| Crystal | Symmetry | Theory | Result |
|---|---|---|---|
| Li2FeH7 | #42 | DFT-r2SCAN | volume of the conventional unit cell (40 atoms) 299.6 Å³ |
| Hf2Ti2BiSb | #107 | HSE03 | volume of the conventional unit cell (Z = 2) 247.9 Å³ |